Pd₂AgF₆ (P4₂/mnm, #136) / r2SCAN / nearest-neighbour Pd–F distance: 2.05 Å / nearest-neighbour Ag–F distance: 2.26 Å
W₂CoLi₂O₈ (P1̄, #2) / r2SCAN+U / effective hole mass along a direction 17 degrees from the crystallographic b axis: 3.6 m_e / effective mass of holes at an angle of 14° to [111]: 8.8 m_e / m* of holes at 22° from the a-axis: 19 m_e